Computed values

Q: What does r2SCAN+rVV10 give for Mo<sub>2</sub>MnSe<sub>4</sub>S<sub>2</sub> (Cc)?
A: The S 3p PDOS per atom integrated over occupied states is 4.5 and the normalized first moment of the occupied S 3p projected density of states about the VBM is -3.84 eV.